Calculated properties

crystal  space group  theory  result
AsCa2Ni3  R-3m, no. 166  SevenNet-l3i5 (machine-learned potential)  unit cell volume (hexagonal axes) 287.7 Å³; number of formula units Z 3
In2STe  R-3m, no. 166  SevenNet-0 (machine-learned potential)  unit cell volume (hexagonal axes) 327.2 Å³; number of formula units Z 3
Al3FeRh2  P4/mmm, no. 123  OFR2  unit cell volume (Z = 1) 75.08 Å³
Au2HgScSi2  Amm2, no. 38  r2SCAN+SOC  unit cell volume (12 atoms) 219.3 Å³; volume per atom 18.28 Å³
Co3FeMnNi2Pd  C2/m, no. 12  GGA-PBEsol  unit cell volume 361.9 Å³; number of formula units Z 4
Ca3Ga4C6  P6/mmm  r²SCAN  unit cell volume (13 atoms) 208.4 Å³
CoFe2Lu  R-3m, no. 166  r²SCAN  unit cell volume (hexagonal axes, 36 atoms) 531.4 Å³; volume per atom 14.76 Å³
Nb2Mn2Ni2AlGa  P-4m2  DFT-LDA  unit cell volume 100.9 Å³; number of formula units Z 1
MgPt6Si  P4/mmm, no. 123  MS2  unit cell volume 116.0 Å³; number of formula units Z 1; volume per atom 14.49 Å³
tetragonal diiron boride  I4/mcm, no. 140  r2SCAN+D4  unit cell volume (Z = 4) 108.7 Å³; volume per atom 9.060 Å³
KCdCl3 (potassium cadmium trichloride)  Pm-3m, no. 221  GGA-PBE  unit cell volume 144.0 Å³; number of atoms in the cell 5
Heusler Ru2MnGa  Fm-3m  PET-OMat (a learned potential that was trained on PBE), at its own relaxed structure and not DFT's  unit cell volume (Z = 4) 214.9 Å³
CaZn2  Fd-3m, no. 227  r2SCAN+SOC  unit cell volume (24 atoms) 469.4 Å³; volume per atom 19.56 Å³
RhZn8  I4/mmm  GGA-PBEsol  unit cell volume (18 atoms) 243.3 Å³
CNbV  P3m1, no. 156  GGA-PBEsol  unit cell volume 36.75 Å³; number of atoms in the cell 3; volume per atom 12.25 Å³
Rb3Ag2H4I4F5  P-42m  r²SCAN  unit cell volume (Z = 2) 888.5 Å³